1T-HfSe2 (space group P-3m1) by DFT (LDA) → unit-cell volume 69.92 Å³, number of atoms in the cell 3
CuAgB<sub>2</sub>S<sub>4</sub> (space group I-4, No. 82) by DFT (r2SCAN) → unit-cell volume 242.2 Å³, number of atoms in the cell 16, volume per atom 15.14 Å³
HfSiSe<sub>4</sub> (space group I4<sub>1</sub>/a, No. 88) by PET-OMat-S (machine-learned potential) → unit-cell volume (Z = 4) 536.1 Å³
TiHf<sub>2</sub>Te<sub>6</sub> (space group C2/m, No. 12) by rVV10 → unit-cell volume (Z = 2) 544.7 Å³
In8AlGaP6As4 (space group C2) by PET-OMAD-S (machine-learned potential) → unit-cell volume 1015 Å³, number of formula units Z 2, volume per atom 25.38 Å³
YPtCrO5 (space group Pbam) by r2SCAN+U → unit-cell volume (32 atoms) 363.8 Å³, volume per atom 11.37 Å³
Se (space group P3<sub>1</sub>21, No. 152) by DFT (r2SCAN) (remark: doubtful: it relaxed to a cell whose proportions differ from the given one's by over 8%) → unit-cell volume (3 atoms) 85.86 Å³, volume per atom 28.62 Å³
ZnHgMg<sub>4</sub>Te<sub>6</sub> (space group P3m1, No. 156) by SevenNet-l3i5 (machine-learned potential) → unit-cell volume 410.9 Å³, number of atoms in the cell 12
Cd<sub>2</sub>Ba (space group Imma, No. 74) by DFT (r2SCAN) → unit-cell volume 382.1 Å³, number of formula units Z 4
chalcopyrite CdSiAs<sub>2</sub> by rVV10 → unit-cell volume (16 atoms) 401.8 Å³
WC-type ZrTe by hybrid DFT (HSE06) → unit-cell volume (2 atoms) 47.39 Å³
HgSnSe<sub>2</sub> (space group R-3m, No. 166) by DFT (PBE) → unit-cell volume (hexagonal axes) 314.7 Å³, number of formula units Z 3